Calculated properties

Task: estimate the r2SCAN result for SrInIrO₆ (P3̄1c).
Answer: ⟨V_Bader⟩(Sr) 17.8 Å³, ⟨V_Bader⟩(In) 12.2 Å³, ⟨V_Bader⟩(Ir) 10.2 Å³ and ⟨V_Bader⟩(O) 15.3 Å³

Q: What does r2SCAN+U+rVV10 give for NaFe2I2Br6 (P-1)?
A: The ⟨V_Bader⟩(Na) is 9.6 Å³, the ⟨V_Bader⟩(Fe) is 12.9 Å³, the ⟨V_Bader⟩(I) is 47.4 Å³ and the ⟨V_Bader⟩(Br) is 40.3 Å³.

Task: estimate the r2SCAN+rVV10 result for RbAgGa₂Br₈ (P3̄).
Answer: ⟨V_Bader⟩(Rb) 31.1 Å³, ⟨V_Bader⟩(Ag) 19.9 Å³, ⟨V_Bader⟩(Ga) 12.8 Å³ and ⟨V_Bader⟩(Br) 36.9 Å³

Q: What does r2SCAN give for Sc₃Hf₂Co₂ (C2/m)?
A: The ⟨V_Bader⟩(Sc) is 12.8 Å³, the ⟨V_Bader⟩(Hf) is 23.8 Å³ and the ⟨V_Bader⟩(Co) is 24.3 Å³.

Task: estimate the r2SCAN result for Ti₂WRh₉ (P4/mmm).
Answer: ⟨V_Bader⟩(Ti) 9.0 Å³, ⟨V_Bader⟩(W) 12.8 Å³ and ⟨V_Bader⟩(Rh) 15.2 Å³

Q: What does r2SCAN+rVV10 give for SrBi₃ (C2/m)?
A: The ⟨V_Bader⟩(Sr) is 21.6 Å³ and the ⟨V_Bader⟩(Bi) is 39.0 Å³.

Q: What does r2SCAN+rVV10 give for Rb₂TiI₄F₂ (C2/m)?
A: The ⟨V_Bader⟩(Rb) is 29.5 Å³, the ⟨V_Bader⟩(Ti) is 9.0 Å³, the ⟨V_Bader⟩(I) is 50.6 Å³ and the ⟨V_Bader⟩(F) is 18.6 Å³.

Task: estimate the r2SCAN result for Sr₄AgSn₃ (Pmm2).
Answer: ⟨V_Bader⟩(Sr) 23.2 Å³, ⟨V_Bader⟩(Ag) 41.7 Å³ and ⟨V_Bader⟩(Sn) 47.4 Å³

Q: What does r2SCAN give for BaCuVS3 (Cmcm)?
A: The ⟨V_Bader⟩(Ba) is 24.8 Å³, the ⟨V_Bader⟩(Cu) is 11.7 Å³, the ⟨V_Bader⟩(V) is 10.5 Å³ and the ⟨V_Bader⟩(S) is 24.7 Å³.

Q: What does r2SCAN give for LaFe₉Al₂ (P4/mbm)?
A: The ⟨V_Bader⟩(La) is 20.3 Å³, the ⟨V_Bader⟩(Fe) is 14.2 Å³ and the ⟨V_Bader⟩(Al) is 12.3 Å³.

Task: estimate the r2SCAN result for Na₂O₂ (P6̄2m).
Answer: ⟨V_Bader⟩(Na) 8.3 Å³ and ⟨V_Bader⟩(O) 16.0 Å³

Task: estimate the r2SCAN+rVV10 result for C10H15NO (P21).
Answer: ⟨V_Bader⟩(C) 9.2 Å³, ⟨V_Bader⟩(H) 6.3 Å³, ⟨V_Bader⟩(O) 15.9 Å³ and ⟨V_Bader⟩(N) 9.7 Å³

Q: What does r2SCAN give for Zr₃Ga₇ (C2/m)?
A: The ⟨V_Bader⟩(Zr) is 15.3 Å³ and the ⟨V_Bader⟩(Ga) is 18.4 Å³.

Task: estimate the r2SCAN result for Zn₅Ga₃ (Cmmm).
Answer: ⟨V_Bader⟩(Zn) 14.7 Å³ and ⟨V_Bader⟩(Ga) 16.7 Å³

Task: estimate the r2SCAN result for Rb3K2AtO6 (C2/m).
Answer: ⟨V_Bader⟩(Rb) 26.1 Å³, ⟨V_Bader⟩(K) 19.5 Å³, ⟨V_Bader⟩(At) 11.8 Å³ and ⟨V_Bader⟩(O) 16.9 Å³

Task: estimate the r2SCAN result for LaCo₄Ge₄ (I4/m).
Answer: ⟨V_Bader⟩(La) 22.3 Å³, ⟨V_Bader⟩(Co) 12.2 Å³ and ⟨V_Bader⟩(Ge) 17.3 Å³

Q: What does r2SCAN give for NbMoGaC (P-3m1)?
A: The ⟨V_Bader⟩(Nb) is 13.6 Å³, the ⟨V_Bader⟩(Mo) is 14.0 Å³, the ⟨V_Bader⟩(Ga) is 17.7 Å³ and the ⟨V_Bader⟩(C) is 10.1 Å³.

Q: What does r2SCAN give for Sc2HfRu2 (Cmmm)?
A: The ⟨V_Bader⟩(Sc) is 16.5 Å³, the ⟨V_Bader⟩(Hf) is 12.8 Å³ and the ⟨V_Bader⟩(Ru) is 26.0 Å³.

Task: estimate the r2SCAN+U result for Tl₃CuZn₂F₉ (C2/m).
Answer: ⟨V_Bader⟩(Tl) 24.0 Å³, ⟨V_Bader⟩(Cu) 9.0 Å³, ⟨V_Bader⟩(Zn) 8.6 Å³ and ⟨V_Bader⟩(F) 12.5 Å³

Q: What does r2SCAN+rVV10 give for BiAtCl₄ (C2/c)?
A: The ⟨V_Bader⟩(Bi) is 20.4 Å³, the ⟨V_Bader⟩(At) is 48.5 Å³ and the ⟨V_Bader⟩(Cl) is 32.8 Å³.

Task: estimate the r2SCAN+rVV10 result for C₈H₁₅N₃S (P1̄).
Answer: ⟨V_Bader⟩(C) 8.1 Å³, ⟨V_Bader⟩(H) 6.0 Å³, ⟨V_Bader⟩(N) 14.5 Å³ and ⟨V_Bader⟩(S) 29.9 Å³

Q: What does r2SCAN give for Ti₂Mn₄Ga₃C₃ (C2/c)?
A: The ⟨V_Bader⟩(Ti) is 9.4 Å³, the ⟨V_Bader⟩(Mn) is 10.2 Å³, the ⟨V_Bader⟩(Ga) is 17.6 Å³ and the ⟨V_Bader⟩(C) is 10.6 Å³.

Q: What does r2SCAN give for CoSbP (Pbca)?
A: The ⟨V_Bader⟩(Co) is 11.4 Å³, the ⟨V_Bader⟩(Sb) is 20.6 Å³ and the ⟨V_Bader⟩(P) is 16.5 Å³.

Q: What does r2SCAN give for Zr₂TiNi₃PdAs₄ (Pm)?
A: The ⟨V_Bader⟩(Zr) is 13.7 Å³, the ⟨V_Bader⟩(Ti) is 10.7 Å³, the ⟨V_Bader⟩(Ni) is 13.1 Å³, the ⟨V_Bader⟩(Pd) is 17.2 Å³ and the ⟨V_Bader⟩(As) is 20.7 Å³.